Calculated properties

[r2SCAN+U] 4H-BaCrO₃: interband contribution to ε_2 at 0.5 eV = 8.5, interband contribution to ε_2 at 0.75 eV = 5.3, interband contribution to ε_2 at 1 eV = 3.3, interband contribution to ε_2 at 1.25 eV = 2.0, interband contribution to ε_2 at 1.5 eV = 3.8, interband contribution to ε_2 at 2 eV = 1.6